First-principles data

compound & symmetry & method & result \\
\hline
ordered Ba$_{0.5}$Sr$_{0.25}$Ca$_{0.25}$S & P2/m & r²SCAN+rVV10 & rms displacement u$_{rms}$ of Ba along [100] at T = 298 K 0.094 Å; Ba rms displacement from equilibrium along b, ⟨u_b²⟩^(1/2), at 298 K 0.092 Å; Ba c-axis RMS displacement at 298 K 0.096 Å; rms displacement u$_{rms}$ of Sr along [100] at T = 298 K 0.094 Å; Sr rms displacement from equilibrium along b, ⟨u_b²⟩^(1/2), at 298 K 0.090 Å; Sr c-axis RMS displacement at 298 K 0.090 Å \\
Bi2FeInO6 & R3 & r²SCAN+U & Bi c-axis RMS displacement at 298 K 0.084 Å; u$_{rms}$ of Bi perpendicular to c at 298 K 0.088 Å; Fe c-axis RMS displacement at 298 K 0.082 Å; u$_{rms}$ of Fe perpendicular to c at 298 K 0.075 Å; In c-axis RMS displacement at 298 K 0.080 Å; u$_{rms}$ of In perpendicular to c at 298 K 0.074 Å \\